formula & symmetry & method & result \\
\hline
Mg3HfTi2Ir3Al3 & Imm2 & GGA-PBEsol & volume of the conventional unit cell (Z = 2) 367.0 Å³ \\
Fe3PbSn & R-3m & SevenNet-l3i5 (machine-learned potential) & volume of the conventional unit cell (hexagonal axes) 511.2 Å³; number of formula units Z 6 \\
WMoS2Se2 & R3m & rev-vdW-DF2 & unit cell volume (hexagonal axes) 348.6 Å³; number of formula units Z 3 \\
W2PtNi & Pmm2 & r²SCAN & unit cell volume 57.13 Å³; number of atoms in the cell 4; volume per atom 14.28 Å³ \\
SrCu6As4 & P-6m2 & optB86b-vdW & unit-cell volume (11 atoms) 177.1 Å³; volume per atom 16.10 Å³ \\
Pd2CuSn & P4/mmm & PET-OMat-S (machine-learned potential) & unit cell volume (4 atoms) 63.15 Å³ \\
chalcopyrite MgSiP2 & I-42d & BLYP & unit cell volume (16 atoms) 351.1 Å³ \\
Hf3CN2 & C2/m & PET-OMAD-S (machine-learned potential) & unit cell volume 139.9 Å³; number of formula units Z 2 \\
ScFeIn & I4mm & GGA-PBEsol & unit-cell volume 103.0 Å³; number of atoms in the cell 6 \\
Li4Mn5O12 & C2 & r2SCAN+U & volume of the unit cell (Z = 2) 390.6 Å³ \\
Rb2K2Nb4V2O17 & P-3m1 & r2SCAN+rVV10 & volume of the conventional unit cell 392.0 Å³; number of formula units Z 1 \\
TiPd & R-3m & optB88-vdW & unit cell volume (hexagonal axes) 95.08 Å³; number of formula units Z 3 \\
BeAg2GeS4 & I-4 & PET-MAD-S 1.6 (machine-learned potential) & unit-cell volume (Z = 2) 317.0 Å³ \\
ZnSnO3 & C2/m & GGA-PBE & unit cell volume (Z = 4) 284.7 Å³ \\
Cu2ZnGeTe4 & I-42m & r2SCAN+rVV10 & unit cell volume 428.3 Å³; number of atoms in the cell 16 \\
actinium nitride (AcN) & P6_3mc & r²SCAN & unit-cell volume (4 atoms) 99.82 Å³ \\
GaAl2BN4 & P2/m & MS0 & unit cell volume (8 atoms) 65.29 Å³; volume per atom 8.161 Å³ \\
FeCoNi2 & P-3m1 & GGA-PBEsol & unit-cell volume 42.29 Å³; number of atoms in the cell 4 \\
CsCu4Sb2 & P6_3/mmc & r2SCAN+rVV10 & volume of the unit cell (Z = 2) 307.0 Å³ \\
PtNiS4 & C2/m & LDA & unit cell volume (Z = 2) 185.3 Å³ \\
Ag2CdGeS4 & I-42m & r²SCAN & cell volume 368.2 Å³; number of atoms in the cell 16 \\
Sr2HfTiO6 & Amm2 & SevenNet-l3i5 (machine-learned potential) & volume of the conventional unit cell 269.0 Å³; number of formula units Z 2 \\
Cs2HgBiCl6 & P4/mmm & MACE-MPA-0 (machine-learned potential) & volume of the conventional unit cell 359.8 Å³; number of formula units Z 1 \\
PbIn2Te2Se2 & Cccm & r2SCAN+rVV10 & cell volume 882.0 Å³; number of formula units Z 4 \\
Ru2Pd3Pt3 & C222 & HISS & cell volume V (16 atoms) 230.2 Å³; volume per atom 14.39 Å³ \\
Bi2FeAlO6 & P4/mmm & MACE-MPA-0 (machine-learned potential) & unit cell volume (10 atoms) 115.8 Å³ \\
wilkmanite (trinickel tetraselenide) & - & r²SCAN & cell volume (Z = 2) 237.7 Å³ \\
Si7C & P3m1 & PET-MAD-S 1.6 (machine-learned potential) & unit cell volume 140.7 Å³; number of atoms in the cell 8 \\
YAg3P & P4mm & GGA-PBEsol & volume of the unit cell (Z = 1) 94.66 Å³ \\
Co2PtNi3 & Amm2 & GGA-PBEsol & unit cell volume 136.0 Å³; number of atoms in the cell 12; volume per atom 11.34 Å³ \\
TaIr7 & Fm-3m & GFN1-xTB (tight binding) & volume of the conventional unit cell 471.2 Å³; number of formula units Z 4 \\
RhPdSn6 & C2/m & r²SCAN & unit-cell volume 383.4 Å³; number of atoms in the cell 16 \\